Simulation summary

| Crystal | Symmetry | Method | Result |
|---|---|---|---|
| KLiPaTe3 | Cmcm | r2SCAN+rVV10 | centroid of the occupied Te 5s PDOS (E_VBM = 0) -10.74 eV; number of electrons in occupied 5p states per Te atom 4.6; centroid of the occupied Te 5p PDOS (E_VBM = 0) -2.32 eV |
| Cs3NpCl6 | C2/m | r2SCAN+U | centroid of the occupied Cl 3p PDOS (E_VBM = 0) -3.07 eV |
| Cs3Sn2I2Br5 | I4/mmm | r2SCAN+rVV10 | centroid of the occupied I 5p PDOS (E_VBM = 0) -2.46 eV; number of electrons in occupied 4p states per Br atom 5.5; centroid of the occupied Br 4p PDOS (E_VBM = 0) -3.53 eV |
| K2LiIn3I6 | C2/m | r2SCAN+rVV10 | centroid of the occupied I 5p PDOS (E_VBM = 0) -2.06 eV |
| CrSbI6 | C2 | r2SCAN+U+rVV10 | centroid of the occupied I 5p PDOS (E_VBM = 0) -2.13 eV |
| InV4Se8 | F-43m | r²SCAN | centroid of the occupied Se 4p PDOS (E_VBM = 0) -3.10 eV |
| Cs2LiLuBi2 | Ibam | r2SCAN+rVV10 | centroid of the occupied Bi 6s PDOS (E_VBM = 0) -9.83 eV; number of electrons in occupied 6p states per Bi atom 4.4; centroid of the occupied Bi 6p PDOS (E_VBM = 0) -1.18 eV |
| ThTe2Br2 | C2/m | r2SCAN+rVV10 | centroid of the occupied Te 5p PDOS (E_VBM = 0) -2.20 eV; number of electrons in occupied 4p states per Br atom 5.2; centroid of the occupied Br 4p PDOS (E_VBM = 0) -3.50 eV |
| Cr2Pu5S12 | C2/m | r²SCAN | centroid of the occupied S 3p PDOS (E_VBM = 0) -2.87 eV |